Calculated properties

With B3PW91, we obtain for Tl2GeCl5Br in No. 107 a volume of the unit cell of 524.9 Å³ and a number of atoms in the cell of 18.
Calculations on RuWHf2 in No. 123 with rSCAN yield a volume of the unit cell (4 atoms) of 69.79 Å³.
Calculations on CoRu3 in No. 44 with r2SCAN+rVV10 yield a volume of the unit cell of 101.9 Å³, a number of formula units Z of 2 and a volume per atom of 12.74 Å³.
Calculations on WMoCuLi2O8 in No. 1 with r²SCAN yield a volume of the unit cell (13 atoms) of 138.5 Å³.
With r²SCAN, we obtain for Sc2CuO4 in No. 15 a volume of the unit cell of 683.2 Å³ and a number of atoms in the cell of 56.
With r²SCAN, we obtain for Ni4AcCa in No. 216 a volume of the unit cell of 390.0 Å³, a number of formula units Z of 4 and a volume per atom of 16.25 Å³.
With BLYP, we obtain for Cd4TeSe3 in No. 215 a volume of the unit cell of 260.7 Å³ and a number of formula units Z of 1.
Calculations on Ge5SSeTe3 in No. 8 with r2SCAN-L yield a volume of the unit cell of 532.4 Å³, a number of formula units Z of 2 and a volume per atom of 26.62 Å³.